Simulation summary

| Crystal | Space group | Theory | Δa/a0 in percent at a ΔV/V0 of 1% | Δb/b (%) per 1% ΔV/V | Axial strain εc (%) at a volume strain of 1% |
|---|---|---|---|---|---|
| Sc3RuC4 | Immm | r²SCAN | 0.52 | 0.17 | 0.31 |